Computed values

At the TM level, Sr3PbSe4 (P4/mmm) shows a unit cell volume (8 atoms) of 240.1 Å³.
At the N12-SX level, KRbNaBiF6 (F-43m) shows a unit cell volume of 722.1 Å³ and a number of formula units Z of 4.
At the r2SCAN+rVV10 level, FeRh2In (P4/mmm) shows a cell volume of 59.47 Å³, a number of atoms in the cell of 4 and a volume per atom of 14.87 Å³.
At the PBEsol level, Cu2O (Fm-3m) shows a volume of the conventional unit cell of 130.2 Å³ and a number of formula units Z of 4.
According to r2SCAN, Fe6AuGa (R-3m) has a cell volume V (hexagonal axes, Z = 3) of 311.3 Å³.
According to r2SCAN+rVV10, KOsO2F2 (P4/mbm) has a unit cell volume of 173.9 Å³, a number of formula units Z of 2 and a volume per atom of 14.49 Å³.
According to PET-OMAD-S (machine-learned potential), TaNb5N6 (Pmm2) has a conventional cell volume (12 atoms) of 128.0 Å³ and a volume per atom of 10.66 Å³.
At the LDA level, Ba2FeTaO6 (P4/mmm) shows a unit cell volume (Z = 1) of 126.7 Å³.
At the PBEsol level, AuIn2 (I4/mcm) shows a volume of the conventional unit cell (12 atoms) of 259.3 Å³.
At the r2SCAN+rVV10 level, TiTeSe2O8 (Ibca) shows a cell volume V of 1280 Å³ and a number of atoms in the cell of 96.
According to MACE-MPA-0 (machine-learned potential), NiLiZn5 (P4/mmm) has a unit cell volume of 103.3 Å³ and a number of formula units Z of 1.
According to r2SCAN+rVV10, Rb4PaU3S12 (Im-3m) has a cell volume (Z = 2) of 1124 Å³.